Calculated properties

| Crystal | Space group | Functional | Result |
|---|---|---|---|
| AlB2-type hafnium diboride | - | OFR2 | volume of the unit cell 29.48 Å³; number of atoms in the cell 3 |
| La2PdAs | Cmcm | PBEsol | volume of the unit cell 429.5 Å³; number of atoms in the cell 16 |
| (C5H9N4)(CH3O3S)·H2O | P-1 | r2SCAN+rVV10 | volume of the unit cell (58 atoms) 539.4 Å³ |
| rhombohedral Mg2Hg2TeSe3 | R3m | PET-OMat-S (machine-learned potential) | volume of the unit cell (hexagonal axes) 733.3 Å³; number of formula units Z 3 |
| CoNi | R-3m | PBEsol | volume of the unit cell (hexagonal axes) 62.15 Å³; number of formula units Z 3 |
| tetragonal GeSc2Te4 | I-4m2 | rev-vdW-DF2 | volume of the unit cell (14 atoms) 402.9 Å³ |
| Nb12Pt2AgAl | P2/m | MACE-MPA-0 (machine-learned potential) | volume of the unit cell (Z = 1) 282.6 Å³ |
| monoclinic Fe2IrPd2Pt2 | C2/m | r2SCAN | volume of the unit cell 201.0 Å³; number of atoms in the cell 14; volume per atom 14.36 Å³ |
| Rb3AgI2 | Immm | PET-MAD-S 1.6 (machine-learned potential) | volume of the unit cell 595.8 Å³; number of atoms in the cell 12; volume per atom 49.65 Å³ |
| orthorhombic Pd6AsS | Pmc2_1 | HSE06 | volume of the unit cell 250.9 Å³; number of formula units Z 2 |
| rhombohedral AlSbO3 | R-3 | rev-vdW-DF2 | volume of the unit cell (hexagonal axes, 30 atoms) 429.0 Å³ |
| tetragonal zinc telluride (ZnTe) | P4_2/mnm | PET-OMat-S (machine-learned potential) | volume of the unit cell 249.3 Å³; number of atoms in the cell 8; volume per atom 31.16 Å³ |